{"compound": "TiAg3KSe4", "space_group": "P-43m", "method": "r2SCAN+rVV10", "volume of the conventional unit cell [Å³]": 255.5, "number of atoms in the cell": 9}
{"compound": "GaIn3As2Sb2", "space_group": "Cm", "method": "r²SCAN", "volume of the conventional unit cell [Å³]": 483.3, "number of formula units Z": 2}
{"compound": "InGaBN3", "space_group": "P3m1", "method": "r²SCAN", "volume of the conventional unit cell [Å³]": 65.44, "number of atoms in the cell": 6}
{"compound": "Rb4TeSSe4", "space_group": "Cm", "method": "SCAN+rVV10", "volume of the conventional unit cell [Å³]": 673.5, "number of formula units Z": 2}
{"compound": "Hf4CuGaC2", "space_group": "P-6m2", "method": "r²SCAN", "volume of the conventional unit cell [Å³]": 126.1, "number of formula units Z": 1}
{"compound": "rutile titanium dioxide", "method": "GGA-PBE", "volume of the conventional unit cell [Å³]": 64.15, "number of atoms in the cell": 6, "volume per atom [Å³]": 10.69}
{"compound": "Ag4Cu5", "space_group": "I4/m", "method": "GGA-PBEsol", "volume of the conventional unit cell (18 atoms) [Å³]": 250.8, "volume per atom [Å³]": 13.93}
{"compound": "PdTlF3", "space_group": "Pm-3m", "method": "GGA-PBEsol", "volume of the conventional unit cell [Å³]": 76.93, "number of formula units Z": 1}
{"compound": "AgPdMg2", "space_group": "P4/mmm", "method": "r²SCAN", "volume of the conventional unit cell [Å³]": 67.56, "number of atoms in the cell": 4}
{"compound": "InCuPtHf", "space_group": "F-43m", "method": "r²SCAN", "volume of the conventional unit cell [Å³]": 271.5, "number of formula units Z": 4}
{"compound": "Au3Cs3P2", "space_group": "R-3m", "method": "MACE-MPA-0 (machine-learned potential)", "volume of the conventional unit cell (hexagonal axes, Z = 3) [Å³]": 858.2}
{"compound": "CrInCsSe3", "space_group": "Cmcm", "method": "r2SCAN+rVV10", "volume of the conventional unit cell [Å³]": 742.8, "number of atoms in the cell": 24, "volume per atom [Å³]": 30.95}
{"compound": "SnS2 (tin disulfide)", "space_group": "Fd-3m", "method": "PET-MAD-S 1.6 (machine-learned potential)", "volume of the conventional unit cell (48 atoms) [Å³]": 1132}
{"compound": "Pt2Ru3Y8", "space_group": "Cmmm", "method": "r²SCAN", "volume of the conventional unit cell (26 atoms) [Å³]": 635.7}
{"compound": "GaScN2", "space_group": "P-3m1", "method": "SCAN+rVV10", "volume of the conventional unit cell [Å³]": 97.34, "number of formula units Z": 2, "volume per atom [Å³]": 12.17}
{"compound": "Mg3HgTeSe3", "space_group": "R3m", "method": "r²SCAN", "volume of the conventional unit cell (hexagonal axes) [Å³]": 689.4, "number of atoms in the cell": 24}
{"compound": "HgCs2SiSe4", "space_group": "I-4", "method": "r²SCAN", "volume of the conventional unit cell [Å³]": 543.7, "number of formula units Z": 2, "volume per atom [Å³]": 33.98}
{"compound": "Y2GeBr2", "space_group": "R-3m", "method": "r2SCAN+D4", "volume of the conventional unit cell (hexagonal axes, Z = 3) [Å³]": 436.9}
{"compound": "ZnAu5La", "space_group": "Pnma", "method": "r²SCAN", "volume of the conventional unit cell [Å³]": 550.5, "number of formula units Z": 4}
{"compound": "Hf2SrCaO6", "space_group": "P4/mmm", "method": "GGA-PBEsol", "volume of the conventional unit cell (10 atoms) [Å³]": 135.7, "volume per atom [Å³]": 13.57}
{"compound": "sodalite-type Mg4P6N12S", "method": "LDA", "volume of the conventional unit cell [Å³]": 564.1, "number of atoms in the cell": 46}
{"compound": "BaAlO2(O2)", "space_group": "P-1", "method": "r²SCAN", "volume of the conventional unit cell [Å³]": 374.9, "number of atoms in the cell": 24, "volume per atom [Å³]": 15.62}
{"compound": "Be2Si", "space_group": "Fm-3m", "method": "r²SCAN", "volume of the conventional unit cell [Å³]": 147.4, "number of atoms in the cell": 12}
{"compound": "Cs13NaMgGe16", "space_group": "P21/c", "method": "r²SCAN", "volume of the conventional unit cell [Å³]": 2575, "number of formula units Z": 2}